Calculated properties

## trigonal As1 B6 P2 Sb3 [P3m1], -0.8% biaxial strain in the (10-10) plane
DFT (PBEsol) results
frequency of the lowest Γ-point optical mode (negative values denote imaginary frequencies): 62.86 cm^-1

## triclinic KTlRuO$_4$ (potassium thallium ruthenium oxide) [P$\bar{1}$]
r²SCAN+rVV10 results
Ru–O nearest-neighbor distance: 1.76 angstrom
K–O nearest-neighbor distance: 2.62 angstrom
Tl–O nearest-neighbor distance: 2.64 angstrom

## trigonal I1 Ir1 Te1 [P3m1]
rev-vdW-DF2 results
enthalpy of formation: -0.26 eV per atom

## tetragonal Ag1 As1 Na2 Se4 [I$\bar{4}$]
r²SCAN+rVV10 results
m* of holes parallel to the (001) plane: 1.3 mₑ
effective mass of holes in the c direction: 3.7 mₑ

## orthorhombic ordered PbS$_{0.5}$Te$_{0.5}$ [Pmn2$_1$]
r²SCAN+rVV10 results
frequency of the lowest Γ-point optical mode (negative values denote imaginary frequencies): 24.19 cm^-1

## trigonal Al1 Ba1 H1 Si1 [P3m1], free carriers (electrons)
HSE06+SOC results
peak τ-scaled power factor σS²/τ at room temperature: 18 ×10¹⁰ W/(m K² s)
peak τ-scaled power factor σS²/τ at 600 K: 41 ×10¹⁰ W/(m K² s)
peak τ-scaled power factor σS²/τ at 900 K: 67 ×10¹⁰ W/(m K² s)

## YAl7N8 [Cm], (001) surface, ending in YAlN2 over Al2N2, from the bulk band edges
DFT (r2SCAN) results
conduction band minimum below the vacuum level: -0.38 eV

## tetragonal BaRhSn$_5$ intermetallic [P4/mmm]
DFT (r2SCAN) results
PDOS(E$_F$) of barium 5d orbitals per eV per atom of Ba: 0.14
PDOS(E$_F$) of rhodium 4d orbitals per eV per atom of Rh: 0.33
PDOS(E$_F$) of tin 5s orbitals per eV per atom of Sn: 0.044
PDOS(E$_F$) of tin 5p orbitals per eV per atom of Sn: 0.23

## PbZrF6 [Fm-3m]
hybrid DFT (HSE06) results
volume: 22.5 Å³/atom

## rhombohedral Bi$_3$Te$_4$ (bismuth telluride) [R$\bar{3}$m], (01$\bar{1}$2) slab, terminated by Te over Te and Bi
r²SCAN+rVV10 results
direction-averaged surface stress (tensile positive): 0.4 N/m

## Zr2InBi2 [P4/mbm]
r²SCAN+rVV10 results
imaginary part of the dielectric constant due to interband transitions at 0.5 eV: 55
imaginary part of the dielectric constant due to interband transitions at 0.75 eV: 27
imaginary part of the dielectric constant due to interband transitions at 1 eV: 18
imaginary part of the dielectric constant due to interband transitions at 1.25 eV: 22
imaginary part of the dielectric constant due to interband transitions at 1.5 eV: 25
imaginary part of the dielectric constant due to interband transitions at 2 eV: 22

## CsTl2Cu2F7 [I4/mmm]
r²SCAN+U results
size of the spin moment per copper atom with spin-orbit interaction included: 0.78 μ_B

## trigonal Ir$_2$ZnSn$_2$ intermetallic [P$\bar{3}$m1]
DFT (r2SCAN) results
modulus of elasticity in shear: 58.2 GPa
elastic modulus (E): 156 GPa
negative ratio of transverse to axial strain: 0.34
ρ: 12.6 g/cm3
incompressibility K: 159 GPa
universal anisotropy index A^U: 0.30

## rhombohedral ordered ZnSe$_{0.5}$S$_{0.5}$ [R3m], F$_\text{Se}$ defect
r²SCAN with HSE06 band edges results
0–0 transition energy for hole capture starting from charge state -1: 1.67 eV
relaxation energy E$_{rel}$ (hole capture, initial charge -1): 0.76 eV
vertical emission energy for radiative hole capture by the -1 state: 0.91 eV
emission bandwidth at room temperature for hole capture by a center of charge -1: 0.48 eV

## tetragonal LiGaCl$_4$ (lithium gallium chloride) [I$\bar{4}$], at 0.5 GPa
HSE06+BSE results
ground-state direct-exciton binding energy: 1.928 eV
lowest bright exciton energy: 4.772 eV
n at 589 nm including e–h interaction: 1.777

## tetragonal Hf$_3$Ru$_2$Ir intermetallic [P4/mmm]
DFT (PBEsol) results
resistivity ρ at 300 K: 22.6 μΩ-cm

## Tl3K2RbI6 [C2/m, no. 12]
DFT (r2SCAN) results
CBM effective mass: 0.43 mₑ

## cubic YCu$_3$O$_4$ (yttrium copper oxide) [Pm$\bar{3}$n], (100) slab, terminated by half a plane of YCu$_2$ over CuO$_4$
DFT (r2SCAN) results
workfunction: 3.46 eV

## hexagonal Nb$_4$Au$_3$ intermetallic [P6/mmm]
MACE-MPA-0 (machine-learned potential) results
C$_{44}$: 57.10 GPa
Poisson's ratio from the Hill-averaged bulk and shear moduli: 0.343
longitudinal wave velocity of the polycrystalline aggregate: 4.698 km/s
speed of sound (shear waves, polycrystal): 2.300 km/s
Debye temperature from elastic constants: 292.9 K

## ZrSiO$_4$(101) with an Al(001) overlayer
r²SCAN+rVV10 results
remark: this method failed its lab check
W$_{sep}$: 1.34 J/m^2
metal–substrate work of adhesion W$_a$ (not exceeding 2σ_metal): 1.34 J/m^2
contact angle (CA): 83 degrees

## CdCN2 [R-3m]
PBEsol0 results
theoretical band gap: 4.33 eV

## amorphous H49C40B11 at 1.324 g/cm³
r²SCAN+rVV10 results
remark: a learned potential made the glass
P: 0.9 GPa

## YGa$_2$ on Cd$_2$SeTe(001)
r²SCAN with HSE06 band edges results
remark: this method failed its lab check
n-type barrier height: -0.04 eV
p-type barrier height: 1.13 eV

## ZrAu6Zn5 [Cmmm]
DFT (r2SCAN) results
energy width ΔE of the hyperbolic window: 0.00 eV
mean interband ε″ (800–2500 nm): 57